Computed values

MgBeSe$_{2}$ in I$\bar{4}$2d, tetragonal / derived from diffusion Monte Carlo on cohesion (with LDA's fixed nodes) and from the RPA on formation and cohesion (on r2SCAN's orbitals) / cohesive-energy deficit in the random-phase approximation (RPA) 0.16 eV atom⁻¹
NaSbSe$_{2}$ in R$\bar{3}$m, rhombohedral / derived from diffusion Monte Carlo on cohesion (with LDA's fixed nodes) and from the RPA on formation and cohesion (on r2SCAN's orbitals) / cohesive-energy deficit in the random-phase approximation (RPA) 0.07 eV atom⁻¹